Crystal  Symmetry  Method  Vibrational entropy (50 K) [J/(mol K)]  Vibrational entropy (100 K) [J/(mol K)]  Vibrational entropy (200 K) [J/(mol K)]  Vibrational entropy (298 K) [J/(mol K)]  Vibrational entropy (600 K) [J/(mol K)]  Vibrational entropy (1000 K) [J/(mol K)]  observed
TlCoF3  Pm-3m  r2SCAN+U  22.0  58.5  120.5  164.0  247.0  309.5  -
Sr2Te3O8  #15  r²SCAN  57  133  259  355  554  712  -
SrTiGeO5  #14  r²SCAN  9.6  36.8  99.2  152.8  271.2  368.0  -
CaSc3(BO3)4  #155  r²SCAN  16  72  206  324  592  822  -
V(BF4)2  #12  r2SCAN+U+rVV10  24  68  150  216  366  495  -
sodium sulfite (Na2SO3)  #147  r²SCAN  11.4  43.2  99.6  142.2  230.4  302.4  standard entropy = 146 J/(mol K) (298 K)
Eu2(CN2)Cl2  #12  r²SCAN  25.9  74.2  151.9  205.8  311.5  394.8  -
Ba4Mn3TiO12  #166  r2SCAN+U  28  106  272  414  720  964  -
MgZnTe2  P-4m2  r2SCAN+rVV10  27.2  65.2  120.8  158.0  225.6  276.4  -
Ho3CuGeS7  #173  r²SCAN  42  124  268  371  569  720  -
AgCuZnSnTe4  #82  r2SCAN+rVV10  68.0  156.0  276.0  352.0  488.8  590.4  -
Sr6YGa(BO3)6  R-3  r²SCAN  38  157  397  592  1027  1398  -
sodium oxide (Na2O)  #225  r²SCAN  3.0  16.2  48.0  72.9  121.8  159.3  standard entropy = 75.1 J/(mol K) (298 K)
Na4FeO3  #9  r2SCAN+U  13.6  53.6  136.0  200.0  328.0  427.2  -
MnGeTeO6  #149  r2SCAN+U  7.2  32.4  93.6  150.3  279.9  387.9  -
antifluorite potassium selenide (K2Se)  #225  r2SCAN+rVV10  20.4  55.5  101.7  130.5  182.4  220.5  -
gallium tantalate (GaTaO4)  #33  r²SCAN  6.0  24.6  68.4  108.0  195.6  268.2  -
Cr6GaAl  Pm-3  r²SCAN  12.0  59.2  156.8  227.2  360.8  460.8  -
CaSn5Te6  #12  r2SCAN+rVV10  130  289  481  599  805  959  -
Rb2P2S6  #71  r2SCAN+rVV10  57  134  250  331  492  616  -
MgMnTi2O6  #146  r2SCAN+U  5  28  97  163  311  432  -
scheelite-type europium orthovanadate (EuVO4)  -  r²SCAN  7.2  30.0  79.2  120.0  208.2  280.8  -
CoMn2O6  #12  r2SCAN+U+rVV10  5.4  20.7  67.5  118.8  245.7  352.8  -
BaCa4Te5  #12  r2SCAN+rVV10  65  175  326  421  593  720  -